We ran r²SCAN on TiIr5 (Cmmm) and found that its distance to the convex hull is 40 meV atom⁻¹, its cohesive energy of the solid is 7.21 eV per atom, its electronic density of states at the Fermi level N(EF) is 0.79 per eV per atom, its bare linear specific-heat coefficient γb is 11.16 mJ/(mol K²), its ρ is 19.56 g/cm³ and its spin-orbit-corrected formation energy per atom is -0.493 eV per atom.